{"compound": "HgPdSe2", "space_group": "C2/m", "method": "HSE06 hybrid DFT", "computed electronic band gap [eV]": 1.2}
{"compound": "FeC6H2O4N2·2H2O", "space_group": "P-1", "method": "r2SCAN+rVV10", "B/G": 2.05, "longitudinal sound velocity vL [km/s]": 4.98, "sound velocity vT (shear mode) [km/s]": 2.71, "mean acoustic wave velocity [km/s]": 3.02, "Debye temperature TD [K]": 431, "minimum lattice thermal conductivity [W/mK]": 1.3}
{"compound": "BaNbVO6", "space_group": "P3", "method": "r2SCAN meta-GGA", "bulk modulus B [GPa]": 87}
{"compound": "a-Hf12.5Al25O62.5", "system": "substitutional nitrogen impurity at the oxygen site, arithmetic mean over sites, Fermi level at EV, with respect to molecular N2 and molecular O2", "method": "HSE06 hybrid DFT", "remark": "this method failed its lab check; a learned potential made the glass", "defect formation enthalpy in charge state +1 [eV]": 3.80, "defect formation enthalpy in charge state 0 [eV]": 5.47, "defect formation enthalpy in charge state -1 [eV]": 7.60}
{"compound": "Mn5Fe5Si6", "space_group": "Amm2", "system": "(100) surface", "method": "r2SCAN meta-GGA", "surface formation energy [J/m²]": 1.9}
{"compound": "La2Cu3Ge", "space_group": "Pmm2", "method": "PET-MAD-S 1.6 (machine-learned potential)", "lowest zone-centre optic mode frequency (negative when imaginary) [cm^-1]": 66.88}
{"compound": "WTe3O9", "space_group": "P31c", "method": "r2SCAN+rVV10", "net spin moment [μB/atom]": 0.0}
{"compound": "silicon", "system": "interstitial silver", "method": "DD-RSH-CAM", "(+/0) CTL above the VBM [eV]": 1.06, "(+/0) CTL below the CBM [eV]": 0.03}